First-principles data

tetragonal AuZn2Bi (#123) by r²SCAN+rVV10 => volume of the unit cell (4 atoms) 78.28 Å³